{"formula": "Ge3SeS2", "sg": "P21/m", "case": "interstitial H", "xc": "HSE06", "(+/-) transition level above the valence band [eV]": 0.48, "(+/-) transition level below the conduction band [eV]": 0.42}
{"formula": "beta-N4Si3", "case": "Sn-for-Si substitution", "xc": "PBE0", "(0/2-) transition level above the valence band [eV]": 4.66}
{"formula": "Hf2S6Te", "sg": "C2/m", "case": "Hf self-interstitial", "xc": "HSE06", "remark": "further charges may be stable", "(+/0) donor level above the valence band [eV]": 1.75, "(+/0) donor level below the conduction band [eV]": 0.00}
{"formula": "SiC", "sg": "P3m1", "case": "interstitial C", "xc": "r2SCAN with HSE06 band edges", "(2+/+) double donor level above the valence band [eV]": 0.85, "(2+/+) double donor level below the conduction band [eV]": 1.78, "(+/0) donor level below the conduction band [eV]": 1.05, "(0/-) acceptor level above the valence band [eV]": 2.59, "(0/-) acceptor level below the conduction band [eV]": 0.04}
{"formula": "Sr2InTaO6", "sg": "C2/m", "case": "interstitial H", "xc": "r2SCAN with HSE06 band edges", "remark": "further charges may be stable", "(+/-) transition level above the valence band [eV]": 4.17, "(+/-) transition level below the conduction band [eV]": 1.55}
{"formula": "silver zinc indium sulfide AgZn3InS5", "sg": "P1", "case": "F-for-S substitution, 1a (0.39, 0.02, 0.99)", "xc": "HSE06", "(+/-) transition level above the valence band [eV]": 1.80, "(+/-) transition level below the conduction band [eV]": 0.61}
{"formula": "ordered Ga0.5Al0.5Sb", "sg": "R3m", "case": "Ga-site vacancy", "xc": "HSE06", "(0/-) acceptor level above the valence band [eV]": 0.03, "(0/-) acceptor level below the conduction band [eV]": 1.02}
{"formula": "CCsLiN2", "sg": "P2/c", "case": "Sr-for-Cs substitution", "xc": "HSE06", "(+/0) donor level above the valence band [eV]": 3.18, "(+/0) donor level below the conduction band [eV]": 0.84, "(0/-) acceptor level above the valence band [eV]": 3.54, "(0/-) acceptor level below the conduction band [eV]": 0.48}